Simulation summary

At the PET-OMAD-S (machine-learned potential) level, orthorhombic Hf7AlC2N2 (Pmm2) shows a volume of the unit cell (12 atoms) of 180.8 Å³.
At the PBEsol level, tetragonal Ti4H5 (P-42m) shows a volume of the unit cell (9 atoms) of 79.28 Å³ and a volume per atom of 8.808 Å³.
At the r2SCAN level, monoclinic Zn5NiO6 (C2/m) shows a volume of the unit cell of 230.6 Å³ and a number of formula units Z of 2.
At the PBE+D3(BJ) level, trigonal GeSSe (P3m1) shows a volume of the unit cell (3 atoms) of 62.37 Å³ and a volume per atom of 20.79 Å³.
According to PBEsol, orthorhombic Ti2N2O (Cmc21) has a volume of the unit cell (20 atoms) of 325.4 Å³ and a volume per atom of 16.27 Å³.
According to r2SCAN, BaSn2 (P-3m1) has a volume of the unit cell (Z = 1) of 108.5 Å³.
According to HSE06, orthorhombic Cs5GeAs3 (Pnma) has a volume of the unit cell (Z = 4) of 1470 Å³.
According to r2SCAN, rhombohedral Ag2I3 (R-3c) has a volume of the unit cell (hexagonal axes, 30 atoms) of 968.2 Å³ and a volume per atom of 32.27 Å³.